DFT results

According to WC, a neutral O interstitial in SnSi2Ge3 in P3m1 (24-atom cell) has a D(E) averaged from about 0.4 eV below to about 0.4 eV above EF of 0.067 states/eV per atom.